[DFT (LDA)] CGeSi2 [Fmm2]: volume = 16 Å³/atom
[DFT-r2SCAN] Au9Ca3Sb2 [Immm]: calculated band gap with spin-orbit coupling = 0.00 eV